r²SCAN predicts that AlIr2Pt3 (Cmmm) has a unit cell volume of 350.9 Å³, a number of atoms in the cell of 24 and a volume per atom of 14.62 Å³.
r2SCAN+U gives FeO(OH) (iron oxyhydroxide) (P-1) a unit cell volume of 212.2 Å³ and a number of formula units Z of 6.
r²SCAN predicts that AlPd4Ni2Si5 (Pmc21) has a unit cell volume (Z = 2) of 334.6 Å³ and a volume per atom of 13.94 Å³.
GGA-PBEsol predicts that Sr2Pd2Si3Ge3 (C2) has a unit cell volume of 382.6 Å³ and a number of formula units Z of 2.
LDA gives MgIn2Se4 (magnesium indium selenide) (P-42m) a unit cell volume of 188.4 Å³ and a number of formula units Z of 1.
r2SCAN+D4 gives CaAl2As2 (R-3m) a unit cell volume (hexagonal axes) of 345.8 Å³ and a number of atoms in the cell of 15.
r²SCAN predicts that IrLaSi (P213) has a unit cell volume of 263.3 Å³, a number of atoms in the cell of 12 and a volume per atom of 21.94 Å³.
GGA-PBE gives CuNiCoIr (Pmm2) a unit cell volume of 48.62 Å³, a number of formula units Z of 1 and a volume per atom of 12.16 Å³.
SCAN gives BiTiLaO6 (P312) a unit cell volume of 128.9 Å³, a number of atoms in the cell of 9 and a volume per atom of 14.32 Å³.
r²SCAN predicts that Ga2Ge (Cmcm) has a unit cell volume of 242.0 Å³ and a number of formula units Z of 4.
r²SCAN gives InAg2PtBa8 (P2/m) a unit cell volume (12 atoms) of 621.5 Å³.
r2SCAN+U predicts that CoY2BaO5 (Immm) has a unit cell volume (Z = 2) of 249.1 Å³.
rVV10 gives SiSeBr2 (C2/m) a unit cell volume (16 atoms) of 432.3 Å³ and a volume per atom of 27.02 Å³.
GGA-PBE gives ScTaAlGaSi2 (C2) a unit cell volume (Z = 2) of 199.6 Å³ and a volume per atom of 16.64 Å³.
rev-vdW-DF2 predicts that HgF (mercurous fluoride) (F-43m) has a unit cell volume (8 atoms) of 176.4 Å³.
GGA-PBEsol gives AlCsS2 (Ama2) a unit cell volume (16 atoms) of 534.7 Å³.
PET-OMat-S (machine-learned potential) gives HfZrCo2Zn2 (Amm2) a unit cell volume of 183.4 Å³ and a number of formula units Z of 2.
r²SCAN gives Fe3Mg2Sb (R-3m) a unit cell volume (hexagonal axes, 18 atoms) of 292.7 Å³.
r²SCAN predicts that GaIrRuTi (F-43m) has a unit cell volume (16 atoms) of 224.0 Å³.
HSE predicts that TaAlSiO6 (I41md) has a unit cell volume (72 atoms) of 676.1 Å³.
r²SCAN gives MnHf (Fd-3m) a unit cell volume (Z = 48) of 1686 Å³.
vdW-DF2 gives SnMg2SiO6 (R3) a unit cell volume (hexagonal axes, 30 atoms) of 319.0 Å³ and a volume per atom of 10.63 Å³.
GGA-PBEsol gives BiCeTe (P4/nmm) a unit cell volume (Z = 2) of 178.2 Å³.
rVV10 predicts that MnP-type nickel monosilicide has a unit cell volume of 99.68 Å³ and a number of formula units Z of 4.
GGA-PBE predicts that Pb5S4Te (C2/m) has a unit cell volume (20 atoms) of 572.1 Å³.
rMS-RPBEl predicts that Pt3Mo (I4/mmm) has a unit cell volume of 119.5 Å³, a number of atoms in the cell of 8 and a volume per atom of 14.94 Å³.
r2SCAN+rVV10 gives Sr2PI (R-3m) a unit cell volume (hexagonal axes, Z = 3) of 409.4 Å³.
Stillinger-Weber (force field) gives Zn7S5SeTe (R3m) a unit cell volume (hexagonal axes, 42 atoms) of 912.6 Å³ and a volume per atom of 21.73 Å³.
LDA gives Al2PtLi (Fm-3m) a unit cell volume of 216.0 Å³, a number of atoms in the cell of 16 and a volume per atom of 13.50 Å³.
GGA-PBE predicts that Mo (molybdenum) (Im-3m) has a unit cell volume of 31.52 Å³ and a number of atoms in the cell of 2.
TM predicts that BiPtTlO6 (P312) has a unit cell volume (Z = 1) of 119.8 Å³.
r²SCAN predicts that ScMg3 (Amm2) has a unit cell volume of 742.1 Å³ and a number of formula units Z of 8.